First-principles data

1. β-Ga2O3 in C2/m, Ca on Ga's site next to Zr on Ga's site: HSE06 hybrid DFT net spin moment (charge +1) 1 μB, net spin moment (charge 0) 0 μB
2. wurtzite ZnO in P6$_3$mc, $\mathrm{Sn_{Zn}}$-$\mathrm{V_{O}}$ complex: HSE06 hybrid DFT net spin moment (charge +2) 0 μB
3. A-La$_2$O$_3$, $\mathrm{Si_{La}}$-$\mathrm{V_{La}}$ complex: HSE06 hybrid DFT (remark: the host may rearrange around Si_La–v_La(+1); Si_La–v_La can rearrange into a lower defect) net spin moment (charge +1) 1 μB
4. α-quartz SiO2 in P3221, F on O's site next to interstitial F: HSE06 hybrid DFT net spin moment (charge 0) 0 μB, net spin moment (charge -2) 0 μB
5. θ-Al$_2$O$_3$, $\mathrm{Hf_{Al}}$ center: HSE06 hybrid DFT net spin moment (charge +1) 0 μB, net spin moment (charge 0) 1 μB, net spin moment (charge -1) 0 μB
6. rhombohedral perovskite LaAlO$_3$, $\mathrm{N_{O}}$-$\mathrm{V_{Al}}$ complex: HSE06 hybrid DFT net spin moment (charge +2) 0 μB, net spin moment (charge +1) 1 μB, net spin moment (charge -3) 1 μB, net spin moment (charge -4) 0 μB
7. monoclinic HfO$_2$ in P2$_1$/c, $\mathrm{Lu_{Hf}}$-$\mathrm{Si_{Hf}}$ complex: HSE06 hybrid DFT (remark: some electrons of Lu_Hf–Si_Hf(-3) may be the host's own) net spin moment (charge -3) 0 μB
8. cubic Y$_2$O$_3$ in Ia$\bar{3}$, $\mathrm{Ge_{Y}}$-$\mathrm{V_{Y}}$ complex: HSE06 hybrid DFT (remark: the host may rearrange around Ge_Y–v_Y(+1)) net spin moment (charge +1) 1 μB
9. baddeleyite (ZrO$_2$), $\mathrm{C_{O}}$-$\mathrm{Ge_{Zr}}$ complex: HSE06 hybrid DFT net spin moment (charge +4) 0 μB, net spin moment (charge +2) 0 μB, net spin moment (charge -2) 0 μB
10. cubic AlAs, $\mathrm{Te_{As}}$-$\mathrm{V_{As}}$ complex: HSE06 hybrid DFT (remark: the host may rearrange around Te_As–v_As(-1); Te_As–v_As can rearrange into a lower defect) net spin moment (charge -1) 1 μB
11. hafnon (HfSiO$_4$), $\mathrm{N_{O}}$ center: HSE06 hybrid DFT (remark: another spin is within 0.1 eV) net spin moment (charge +1) 0 μB
12. zinc-blende GaP in F-43m, O on P's site next to a vacancy of Ga: HSE06 hybrid DFT net spin moment (charge 0) 2 μB, net spin moment (charge -1) 1 μB, net spin moment (charge -2) 0 μB
13. h-BN in P6$_3$/mmc, $\mathrm{B_{N}}$-$\mathrm{Be_{B}}$ complex: HSE06 hybrid DFT net spin moment (charge 0) 1 μB, net spin moment (charge -1) 0 μB, net spin moment (charge -2) 1 μB
14. w-AlN, $\mathrm{Be_{Al}}$ center: HSE06 hybrid DFT net spin moment (charge 0) 1 μB, net spin moment (charge -1) 0 μB
15. rutile SnO2 in P42/mnm, Nb on Sn's site next to a vacancy of Sn: HSE06 hybrid DFT (remark: Nb_Sn–v_Sn can rearrange into a lower defect) net spin moment (charge -2) 1 μB, net spin moment (charge -3) 0 μB
16. ordered Hf$_{0.5}$Zr$_{0.5}$O$_2$ in Pc, $\mathrm{Al_{Zr}}$-$\mathrm{La_{Hf}}$ complex, chemically ordered alloy: HSE06 hybrid DFT (remark: the host may rearrange around Al_Zr–La_Hf(0)) net spin moment (charge 0) 0 μB